Calculated properties

tetragonal GaAlP2 [#115], biaxially strained by +2% in the (001) plane; PBEsol on HSE06 bands with spin–orbit coupling; hole mobility at 300 K averaged over x, y and z 239.4 cm²/Vs; average hole mobility in the strained plane at 300 K 204.8 cm²/Vs; out-of-plane hole mobility at 300 K (normal to the strain plane) 308.7 cm²/Vs
tetragonal perovskite PbTiO3, biaxially strained by -1% in the (001) plane; PBEsol on HSE06 bands with spin–orbit coupling; hole mobility at 300 K averaged over x, y and z 68.23 cm²/Vs; average hole mobility in the strained plane at 300 K 85.73 cm²/Vs; out-of-plane hole mobility at 300 K (normal to the strain plane) 33.23 cm²/Vs